Calculated properties

MnSn$_4$ (#139), (001) surface plane by r²SCAN+rVV10 → γ$_{surf}$ 0.77 J m-2
Mg$_2$NbRh$_3$ (#123) by r2SCAN → ΔE$_f$ -0.56 eV per atom
amorphous GeO2, interstitial H, mean over sites by HSE06 (remark: this method failed its lab check; a learned potential made the glass) → U_eff = E(q+1) + E(q−1) − 2E(q) at q = 0 -0.47 eV
cubic potassium bromide (100) grown on orthorhombic yttrium fluoride (010) by r²SCAN+rVV10 → work of separation 0.239 J m-2, smallest cross-interface atomic separation 2.80 Å, interface dipole potential -0.360 eV
hollandite-type KRu$_4$O$_8$ by r2SCAN → Ru 4d contribution to N(E$_F$) in states per eV per Ru atom 0.79, O 2p contribution to N(E$_F$) in states per eV per O atom 0.089
gallium selenide/hafnium nitride iodide bilayer by r²SCAN+rVV10 with HSE06 band edges (remark: this method failed a lab check: barrier for holes) → valence-band offset (HfNI minus GaSe) 1.11 eV
La$_3$FeSi$_3$ (#12) by r2SCAN → net spin moment 0.00 μB per atom
K$_2$EuCuCl$_6$ (#139) by r²SCAN+rVV10 → magnetic moment at the Eu site 6.45 μB, magnetic moment at the Cu site -0.37 μB
ordered La$_2$AsTe$_{0.5}$S$_{0.5}$ (#74), (110) surface plane, 6.1 Å film by HSE06 → DOS near E$_F$ (about ±0.2 eV) 0.427 states/eV per atom
TiCoNiPt (#47) by r2SCAN → EFG V$_{zz}$ (Ti) 1.15 ×10²¹ V/m², unsigned quadrupole coupling constant (QCC) of Ti 6.85 MHz, highest Ti NQR frequency 1.47 MHz, EFG V$_{zz}$ (Co) 2.89 ×10²¹ V/m², EFG asymmetry parameter η at the Co site 0.63
SrLaAuTeSe$_2$ (#63) by HSE06 → calculated E$_g$ 1.73 eV
Th$_2$H$_2$TeS$_2$ (#166) by r²SCAN shifted to the HSE06 gap with spin–orbit coupling → optical absorption edge at 1 μm⁻¹ (direct transitions only) 3.16 eV, calculated absorption onset energy minus bandgap 0.00 eV, optical absorption edge at 10 μm⁻¹ (direct transitions only) 3.48 eV, coefficient of direct absorption for 589 nm light 0.00 per μm, η$_{max}$ of an ideal 0.5 μm thick solar cell (direct transitions only) 3.0 %